Simulation summary

formula  space group  method  avg. Im ε<sub>inter</sub> for λ from 800 to 2500 nm
monoclinic Au3 Ga2 Pd1  C2/m, #12  DFT-r2SCAN  51
hexagonal Al1 C3 Zr4  P6<sub>3</sub>/mmc, #194  DFT-r2SCAN  24
tetragonal Ru1 Zr2  I4/mmm, #139  DFT-r2SCAN  34
Mg4Pd15Sn  P4/mmm  DFT-r2SCAN  44